Computed values

Li2CN2 [I4/mmm], at 9 GPa by DFT (PBEsol) -> relative volume variation -13.55 %
CsTaSe3 [P63/mmc] by r2SCAN+rVV10 -> enthalpy of formation -1.16 eV atom⁻¹
zinc-blende boron phosphide by DFT (PBEsol) -> theoretical bandgap 1.12 eV; vs experiment: band gap 2.0 eV (adamantine, 300 K)
TaMoCO [No. 156] by AM05 -> enthalpy of formation -0.80 eV atom⁻¹